Computed values

[DFT (r2SCAN)] HfZrCO (space group P4/mmm): lowest optical-branch frequency at the BZ center (negative for an imaginary mode) = 161.3 cm-1